When recoil-free γ-ray resonance absorption by ruthenium-99 in Cr$_{2}$Nb$_{3}$Ru (P4/mmm) is calculated with r2SCAN, the Ru isomer shift relative to Ru metal is 0.05 mm/s, the e²qQ for Ru is -0.18 mm/s, the ruthenium electric field gradient (V$_{zz}$) is -2.29 ×10²¹ V/m² and the Ru quadrupolar asymmetry parameter η$_{Q}$ is 0.00.